r2SCAN+rVV10 predicts that orthorhombic Te₂SO₇ (Pmn2₁, no. 31) has a unit cell volume (20 atoms) of 284.4 Å³.

PET-OMat-S (machine-learned potential) gives trigonal intermetallic CoPdSn₂ (P-3m1, no. 164) a cell volume V (4 atoms) of 75.51 Å³.